Task: estimate the r2SCAN result for Ce2Co3Ge5 (cerium cobalt germanide) (Ibam, #72).
Answer: conventional cell volume 669.2 Å³ and number of formula units Z 4

Q: What does PBEsol give for Pb2ZrGeO6 (Amm2)?
A: The conventional cell volume is 269.7 Å³ and the number of atoms in the cell is 20.